With r²SCAN+U, we obtain for CrCu6O8 [Fm-3m] a unit cell volume of 729.6 Å³ and a number of atoms in the cell of 60. With SevenNet-0 (machine-learned potential), we obtain for 2H-GaP a unit cell volume of 83.49 Å³, a number of atoms in the cell of 4 and a volume per atom of 20.87 Å³. Calculations on HfS2 [R-3m] with r²SCAN+rVV10 yield a unit cell volume (hexagonal axes, 9 atoms) of 204.8 Å³. Calculations on VMo2Si2 [P4/mbm] with PET-MAD-S 1.6 (machine-learned potential) yield a unit cell volume (Z = 2) of 138.9 Å³. With r²SCAN+rVV10, we obtain for C18H48GeSi4 [R3] a unit cell volume (hexagonal axes) of 1870 Å³ and a number of atoms in the cell of 213. With r2SCAN, we obtain for Pt5Pd2Co2 [P-1] a volume of the unit cell (Z = 1) of 130.3 Å³ and a volume per atom of 14.48 Å³. Calculations on TaIn7Se20 [P1] with r²SCAN+rVV10 yield a unit cell volume of 808.4 Å³ and a number of formula units Z of 1. Calculations on Li4AlGa3O8 [P-3m1] with PBE yield a unit cell volume of 174.3 Å³, a number of atoms in the cell of 16 and a volume per atom of 10.90 Å³. Calculations on AlZnPd2Sr [I-4m2] with TM yield a unit cell volume of 196.2 Å³, a number of formula units Z of 2 and a volume per atom of 19.62 Å³. Calculations on Cr3K2O10 [P2_1/c] with r2SCAN yield a cell volume V (Z = 4) of 958.8 Å³. Calculations on Cs3AuSn4 [Pmmn] with r2SCAN yield a unit cell volume of 702.4 Å³, a number of formula units Z of 2 and a volume per atom of 43.90 Å³. With PET-OMat-S (machine-learned potential), we obtain for AgCuCl2 [P-4m2] a conventional cell volume of 92.91 Å³ and a number of formula units Z of 1. With HSE06, we obtain for CdPb2Sn2Te5 [Imm2] a volume of the conventional unit cell of 646.2 Å³, a number of atoms in the cell of 20 and a volume per atom of 32.31 Å³. With Tersoff (force field), we obtain for Ge3Si5 [Cm] a conventional cell volume of 335.3 Å³ and a number of formula units Z of 2. Calculations on GaIn2As3 [C2/m] with PBEsol yield a volume of the conventional unit cell of 522.9 Å³ and a number of atoms in the cell of 24. With r²SCAN+rVV10, we obtain for Cs2AgCrBr6 [Fm-3m] a unit cell volume (Z = 4) of 1216 Å³. With r2SCAN, we obtain for VMnInF6 [P-31c] a volume of the unit cell of 296.7 Å³ and a number of formula units Z of 2. With r2SCAN, we obtain for InKF4 [Pnma] a volume of the unit cell of 808.8 Å³ and a number of atoms in the cell of 48. With r2SCAN, we obtain for Tb2OSeF2 [P6_3/m] a cell volume V of 578.9 Å³ and a number of atoms in the cell of 36. With optB86b-vdW, we obtain for ZrI3 [Pmmn] a conventional cell volume of 594.4 Å³, a number of atoms in the cell of 16 and a volume per atom of 37.15 Å³. Calculations on Ca4AuGa3 [Pmm2] with PBEsol yield a volume of the unit cell (8 atoms) of 200.0 Å³. With r2SCAN, we obtain for Pd2LaSb2 [P4/nmm] a volume of the unit cell (Z = 2) of 229.7 Å³. With r2SCAN, we obtain for W2BaK2O8 [R-3m] a volume of the unit cell (hexagonal axes, 39 atoms) of 675.7 Å³. With r²SCAN+rVV10, we obtain for Na3PO4 [Pmn21] a conventional cell volume (16 atoms) of 213.9 Å³ and a volume per atom of 13.37 Å³. With PBEsol, we obtain for rutile GeO2 [P42/mnm] a unit-cell volume of 56.64 Å³, a number of formula units Z of 2 and a volume per atom of 9.441 Å³. Calculations on HgAlSBr [P3m1] with HSE06+D3 yield a unit-cell volume (4 atoms) of 114.6 Å³. Calculations on InAg2Mg [Fm-3m] with LDA yield a unit cell volume of 280.5 Å³, a number of formula units Z of 4 and a volume per atom of 17.53 Å³. With MS-B86bl, we obtain for CdZn2MgS2Se2 [Pm] a cell volume of 191.5 Å³, a number of formula units Z of 1 and a volume per atom of 23.94 Å³. Calculations on CoSc2O [R-3m] with PET-OMat-S (machine-learned potential) yield a cell volume (hexagonal axes, Z = 3) of 173.6 Å³ and a volume per atom of 14.47 Å³. Calculations on RuCoSi4 [P4/mmm] with PBEsol yield a unit cell volume (6 atoms) of 81.50 Å³. Calculations on EuKSiS4 [P2_1] with r²SCAN+D4 yield a unit cell volume of 353.4 Å³ and a number of formula units Z of 2. Calculations on ReAuN2 [P4_2/mmc] with r2SCAN yield a unit cell volume (Z = 2) of 124.1 Å³.